DFT results

Within DFT-r2SCAN, a RuIrCo3(010) slab in Imm2 (7.1 Å film) (remark: doubtful: it includes the strain energy of another functional's geometry) is found to have a surface energy of 2.47 J m⁻².
Within DFT-r2SCAN, a Sc5ZrRh6(010) slab in Cmmm (20.2 Å film) is found to have a surface energy of 1.67 J m⁻².
Within DFT-PBEsol, a Ca5LaN4(010) slab in C2/m (7.2 Å film) is found to have a surface energy of 0.89 J m⁻².
a Fe2Ir3(0001) slab in R-3m was studied in DFT-r2SCAN, where its surface energy equals 1.79 J m⁻².
a Mg4GaSn5(101) slab in P4/mmm (9.9 Å film) was studied in DFT-PBEsol, where its surface energy equals 0.64 J m⁻².
The (010) surface of CuGaSTe in Cc (12.0 Å film) was studied in BEEF-vdW (remark: doubtful: it includes the strain energy of another functional's geometry), where its surface energy equals 0.34 J m⁻².
a Co3Te8(10-11) slab in R-3 was studied in DFT-r2SCAN, where its surface energy equals 0.40 J m⁻².
a Cs2Sb2Al2O7(10-10) slab in P-3m1 (9.9 Å film) was studied in DFT-HSE06, where its surface energy equals 1.02 J m⁻².
Within DFT-r2SCAN, a Ca3Cu4Zn4(100) slab in Immm is found to have a surface energy of 0.86 J m⁻².
Within DFT-r2SCAN, an ordered Ta0.2Nb0.8C(001) slab in Immm (outermost layer a half layer of TaC, subsurface NbC) is found to have a surface energy of 2.47 J m⁻².
a NaO(11-20) slab in P63/mmc (7.4 Å film) was studied in DFT-r2SCAN, where its surface energy equals 0.78 J m⁻².
Within DFT-r2SCAN, a Cu17AlP9(301) slab in I-4m2 is found to have a surface energy of 0.74 J m⁻².
an AlTaMoO6(100) slab in P21/c was studied in r²SCAN+rVV10, where its surface energy equals 1.92 J m⁻².
a TiV11Ga3Si(20-1) slab in Cm was studied in DFT-PBEsol, where its surface energy equals 2.48 J m⁻².
Within r²SCAN+rVV10, an ordered Na0.5Li0.5Ca2SbO(100) slab in I4/mmm is found to have a surface energy of 1.13 J m⁻².
a CsRbKAuPb3Sn(201) slab in Pc was studied in r²SCAN+rVV10 (remark: may be polar), where its surface energy equals 0.35 J m⁻².
The (110) surface of CaY2Au2CuIn3 in Amm2 (5.4 Å film) was studied in DFT-HSE06 (remark: doubtful: it includes the strain energy of another functional's geometry), where its surface energy equals 1.13 J m⁻².
a Ca5Ni3(20-1) slab in C2/m (no spin) was studied in DFT-r2SCAN, where its surface energy equals 0.46 J m⁻².
Within MACE-MPA-0 (machine-learned potential), a Ti2RhN(11-20) slab in R-3m (5.8 Å film) is found to have a surface energy of 2.18 J m⁻².
Within DFT-r2SCAN, a Pd2TiO6(100) slab in P2/m (remark: may be polar) is found to have a surface energy of 1.38 J m⁻².
Within DFT-r2SCAN, the (112) surface of Be2GaVN4 in I-42m (remark: may be polar) is found to have a surface energy of 2.89 J m⁻².
Within DFT-PBEsol, a Pd2AuIn2(100) slab in P4/mbm (3.7 Å film) is found to have a surface energy of 1.26 J m⁻².
Within DFT-r2SCAN, a Fe3MoO6(100) slab in Ia-3 is found to have a surface energy of 1.09 J m⁻².
a VGaB(010) slab in Cmcm was studied in DFT-r2SCAN, where its surface energy equals 0.92 J m⁻².
a Sc2PtPdGa4(010) slab in Amm2 (6.3 Å film) was studied in DFT-HSE06 (remark: doubtful: it includes the strain energy of another functional's geometry), where its surface energy equals 1.64 J m⁻².
a Mn23C6(111) slab in Fm-3m was studied in DFT-r2SCAN, where its surface energy equals 1.77 J m⁻².
Within DFT-r2SCAN, the (111) surface of Heusler Co2NbAl in Fm-3m (ending in half a plane of Al over Co) is found to have a surface energy of 2.99 J m⁻².
a Tc2FeAl3(013) slab in Pmmm was studied in DFT-r2SCAN, where its surface energy equals 1.84 J m⁻².
Within r²SCAN+U, an InCr(BO3)2(10-14) slab in R-3 is found to have a surface energy of 1.06 J m⁻².
Within r²SCAN-L, a CaAu4Ag2(101) slab in I4/mmm (12.8 Å film) (remark: doubtful: it includes the strain energy of another functional's geometry) is found to have a surface energy of 0.80 J m⁻².
The (001) surface of Y2Si4CN6 in P21/c (ending in half a plane of N over N) was studied in DFT-r2SCAN, where its surface energy equals 2.27 J m⁻².
Within DFT-r2SCAN, the (100) surface of CaPd4Ag in F-43m (ending in half a plane of Ag over 2 Pd) is found to have a surface energy of 1.30 J m⁻².